With r2SCAN with the coupling to phonons, we obtain for MgAl$_3$ (space group R$\bar{3}$m) (spin-orbit: if heavy) an electronic heat capacity coefficient calculated with r2SCAN, after any correction for spin-orbit interaction of 5.05 mJ/(mol K²).
With r2SCAN with the coupling to phonons, we obtain for CoNiSi4 (space group R-3m) (spin-orbit: if heavy) an electronic heat capacity coefficient calculated with r2SCAN, after any correction for spin-orbit interaction of 2.89 mJ/(mol K²).